Calculated properties

We ran DFT (r2SCAN) on cubic Pb2Sb2O7 and found that its plasma frequency is 1.62 eV, its rms Fermi velocity is 1.65 ×10⁵ m/s, its resistivity times mean free path is 74.5 ×10⁻¹⁶ Ω m² and its spin polarisation of current is 6 %. We ran DFT (LDA) on hexagonal NbMoRu2Co2 [P-6m2] (superlattice, 1/1 stacking) (remark: doubtful: the average over energy may be far from the value at the Fermi level itself, and can even change the other way) and found that its density of states within about 0.4 eV of the Fermi level is 0.680 states/eV per atom. We ran r²SCAN+U on monoclinic Ca2TiVO6 [C2/m] and found that its nearest neighbours (V–O) is 1.86 Å, its nearest neighbours (Ti–O) is 1.94 Å and its nearest neighbours (Ca–O) is 2.34 Å. When tetragonal Co8Ir [I4/mmm] is calculated with r²SCAN+DMFT at 600 K with a fixed double counting (remark: with mostly assumed scattering), the paramagnet's electronic thermal conductivity at 600 K by DMFT is 53.5 W/(m K).